With hybrid DFT (HSE06), we obtain for InGaSe₃ (P6₁) a theoretical band gap of 2.33 eV.

Calculations on RhPb on SiGe(100) with DFT (r2SCAN) yield an interface energy of -1.01 J/m².

With r2SCAN+rVV10, we obtain for rhombohedral bismuth triiodide a highest phonon frequency of 151 cm-1, a highest longitudinal phonon frequency at gamma of 151 cm-1, a mean phonon frequency of 73 cm-1, a Debye temperature of the mean phonon frequency of 139 K, a widest phonon gap of 10 cm-1 and a zero point energy of 13.5 meV/atom.

With DFT (r2SCAN), we obtain for ScZr2P2 (P4/mbm) a permittivity at 633 nm (ε1) of 5.5 and a permittivity at 633 nm (ε2) of 17.